Task: estimate the r2SCAN result for BaCu2GeS4 (space group P3121).
Answer: unit cell volume 519.0 Å³ and number of atoms in the cell 24

Q: What does r²SCAN+rVV10 give for KTaW₂Te₃ (space group P2₁/m)?
A: The cell volume V (14 atoms) is 378.7 Å³ and the volume per atom is 27.05 Å³.

Q: What does PBEsol give for Ba2Sr2Au2O (space group I4/mmm)?
A: The cell volume V is 428.3 Å³ and the number of formula units Z is 2.

Task: estimate the PBE result for 4H-silver.
Answer: cell volume 71.45 Å³ and number of atoms in the cell 4